Ba3Sr5Ge16 [Pm] / PET-MAD-S 1.6 (machine-learned potential) / unit cell volume: 680.8 Å³ / number of formula units Z: 1